DFT (r2SCAN) gives tetragonal NbNi4Pd2Zn in P-4m2, No. 115 a cell volume of 101.5 Å³ and a number of formula units Z of 1.

DFT (r2SCAN) gives In4Ge in C2/m a unit cell volume of 251.8 Å³, a number of atoms in the cell of 10 and a volume per atom of 25.18 Å³.

hybrid DFT (HSE06) gives BaSrCrTaO6 in F-43m (remark: not the ground state) a cell volume (40 atoms) of 504.9 Å³.

LAK gives tetragonal TaMoW6 in P4/mmm, No. 123 a unit cell volume of 131.5 Å³ and a number of formula units Z of 1.

DFT (r2SCAN) predicts that cubic NbMoCo4 in F-43m, No. 216 has a unit cell volume of 289.4 Å³, a number of atoms in the cell of 24 and a volume per atom of 12.06 Å³.

DFT (r2SCAN) predicts that monoclinic Cu3O2F2 in P2_1/c, No. 14 has a conventional cell volume (Z = 2) of 159.6 Å³.

hybrid DFT (HSE06) gives rhombohedral In4Al3Sb7 in R3m, No. 160 a conventional cell volume (hexagonal axes) of 1367 Å³ and a number of atoms in the cell of 42.

DFT (PBEsol) predicts that rock-salt barium telluride has a unit cell volume (Z = 4) of 335.9 Å³ and a volume per atom of 41.98 Å³.